First-principles data

When Ba₄NBr₄F [I222] is calculated with HSE06, on r²SCAN+rVV10's cells, the linear pressure coefficient of Eg from HSE06 is -139 meV per GPa and the HSE06 band gap volume deformation potential is 3.83 eV. We ran HSE06, on r²SCAN+rVV10's cells on Cs5S2Cl [I4/mcm] and found that its linear pressure coefficient of Eg from HSE06 is 283 meV per GPa and its HSE06 band gap volume deformation potential is -4.42 eV.